Simulation summary

When CsCl-type cesium bromide (Pm-3m) is calculated with B3LYP, the ω_max(Γ) with LO-TO splitting is 97.7 1/cm and the wavenumber of the LO mode at the zone centre is 97.7 1/cm. In experiments on CsBr (Pm-3m), the zone-centre LO phonon is 113 cm⁻¹ (CsCl type).
We ran PBE0 on spinel zinc thiochromite and found that its ω_max(Γ) with LO-TO splitting is 408 1/cm.
When scheelite calcium tungsten oxide is calculated with HSEsol, the ω_max(Γ) with LO-TO splitting is 957 1/cm.
When 1T-ZrSe2 (P-3m1) is calculated with r2SCAN0, the ω_max(Γ) with LO-TO splitting is 275 1/cm.
When inverse spinel magnesium ferrite (Imma) is calculated with vdW-DF3-opt2 (remark: the same as without the splitting, since it is a metal in vdW-DF3-opt2), the ω_max(Γ) with LO-TO splitting is 619 1/cm.
We ran BLYP on B1 barium selenide and found that its ω_max(Γ) with LO-TO splitting is 159 1/cm and its wavenumber of the LO mode at the zone centre is 159 1/cm. Experimentally, BaSe (Fm-3m) has a zone-centre LO phonon of 156 cm⁻¹.
We ran HSE06 on sulvanite VCu₃S₄ and found that its ω_max(Γ) with LO-TO splitting is 476 1/cm.